Compound, Symmetry, Theory, Remark, Total spin moment [μB/formula unit]
Eu2GaAl, R3m, HISS, another spin order may be lower, 15.32
C15 ZrMn2, Fd-3m, PBEsol, -, 1.39
CuIrO4, P2_1/c, r²SCAN, -, 0.00
CrWMo2Pt8, I4/mmm, BLYP, another spin order may be lower, 0.99
PdPt2Ni9, P4/mmm, PBE, -, 7.35
BaFe2O4, P6322, r²SCAN+U, -, 0.00
La2VNiO6, R-3, MS-B86bl, not the ground state, 3.0
La2FeSnO6, R-3, HSEsol, not the ground state, 4.0
Cr5NiPt2N2, I4/mmm, r²SCAN+rVV10, another spin order may be lower, 12.34
BaCuCrF6, C2, r²SCAN, another spin order may be lower, 3.00
SrFe4O7, P-31c, r²SCANh, -, 0.00
CsVI3, P6_3/mmc, r²SCAN+U, -, 0.00
aluminum tantalate, P2/c, HSE06, -, 0.00
InCr5S8, C2/m, vdW-DF2, other calculations of this phase find no net moment, 14.91
ThAsS, P4/nmm, rev-vdW-DF2, -, 0.00
AgHg7Cd24Se32, P-43m, r²SCAN+rVV10, -, 0.00
Hf3WCo2, P4/mmm, r²SCAN, -, 1.51
Na5CrBr8, Cmmm, r²SCAN+U+rVV10, -, 3.00
NpCuAsO, P4/nmm, rMS-RPBEl, another spin order may be lower, 3.09
ScPd2Be2, I4/mmm, PBEsol, -, 0.00
CoCu, P-6m2, r²SCAN, -, 1.79
Ho2Ir2Al, Immm, r²SCAN, 4f moments left out, 0.00
cesium hexafluorouranate(V), R-3, HISS, -, 1.00
RhCo4Pt3, C2/m, r²SCAN, -, 9.69